Simulation summary

Crystal, Symmetry, Method, Remark, Energy of mixing from CdZn3S4 and CdZn3Te4 in the Amm2 structure [meV/atom]
CdZn3Te3S, Amm2, HSE06 hybrid DFT, doubtful: it includes the strain energy of another functional's geometry, 17.83